Computed values

At the r2SCAN level, La3TlC (Pm-3m) shows a unscreened plasma energy of free electrons of 2.23 eV, a lowest plasmon of 7.18 eV, a sunlight absorbed by an opaque piece of 50 %, a daylight through a 10 nm film of 29 % and a mean interband ε2 from 800 to 2500 nm of 24.
According to PBEsol, Nb$_{3}$TaC$_{2}$P$_{2}$ (#156) has a density of states within about 0.2 eV of the Fermi level of 0.323 states/eV per atom.
According to r2SCAN, RuTi$_{2}$Sc (#71) has a shear modulus of 71.3 GPa, a Young's modulus of 180 GPa, a Poisson ratio of 0.26, a density of 5.83 g/cm³, a hydrostatic bulk modulus of 125 GPa and a universal anisotropy index of 0.16.
At the PBEsol level, Ti$_{2}$CSi (#194) shows a lowest optical phonon at the zone centre (negative if imaginary) of 122.0 cm⁻¹.
At the r2SCAN+rVV10 level, KBiCl4 (C2/c) shows a mean Bader charge (K) of 0.87 e, a mean Bader charge (Bi) of 1.74 e and a mean Bader charge (Cl) of -0.65 e.
At the HSE06 level, C$_{17}$H$_{14}$Cl$_{2}$N$_{2}$O$_{2}$ (#2) shows a calculated band gap of 2.02 eV.
At the r2SCAN level, Fe$_{5}$Mn$_{24}$ (#42) shows a shear modulus of 45 GPa and a Young's modulus of 111 GPa.
At the r2SCAN with HSE06 band edges level, a nickel substitutional on zinc in ZnDy$_{2}$S$_{4}$ (#62) shows a zero phonon line (hole capture at charge -1) of 2.05 eV, a relaxation energy (hole capture at charge -1) of 0.53 eV, a mean phonon energy (hole capture at charge -1) of 25 meV, a lower bound on the Huang Rhys factor (hole capture at charge -1) of 21.7, a classical barrier to nonradiative capture (hole capture at charge -1) of 1.08 eV and an emission peak if radiative (hole capture at charge -1) of 1.52 eV.